Calculated properties

r2SCAN+rVV10 predicts that Ca2 Ga1 O6 Sb1 (P2₁/c, #14) has a mean atomic volume of 11.3 Å³ per atom.
r2SCAN+rVV10 with HSE06 band edges gives Sn on Sb's site in zinc-blende InSb (F-43m) an acceptor ionization energy (0/1-) of 0.07 eV and an Ec − ε(0/1-) of 0.29 eV.
r2SCAN+U gives Ir1 Ni2 O6 Tl1 (R3, #146) a DOS at EF with SOC of 0.15 per eV per atom.
HSE06 gives a N antisite on the B site in h-BN (P6₃/mmc, #194) (remark: the host may rearrange around N_B(-1)) a net magnetic moment of the defect with charge -1 of 1 μB.